DFT results

Task: estimate the r2SCAN meta-GGA result for orthorhombic SrInAl [Pnma].
Answer: real part of the dielectric function at 633 nm 8.7 and imaginary part of the dielectric constant at a wavelength of 633 nm 30